Computed values

[r²SCAN with HSE06 band edges] RhBi on ZnO(000-1) (remark: this method failed its lab check): electron barrier height = 1.17 eV, hole barrier height = 1.33 eV
[r2SCAN meta-GGA] CuGeInS4 [I-4]: incompressibility = 44 GPa